Simulation summary

crystal; symmetry; method; remark; result
Ca7TiN6; Ibam, orthorhombic; r2SCAN; -; magnetic moment 0.00 μB/formula unit
FeB-type titanium monosilicide; -; r2SCAN; -; total spin moment per formula unit 0.00 μB
La3ScAg4; P4/mmm, tetragonal; r2SCAN; -; total magnetic moment 0.17 μB per formula unit
Pr2B5; C2/c, monoclinic; r2SCAN; 4f moments left out; magnetic moment per formula unit 0.00 μB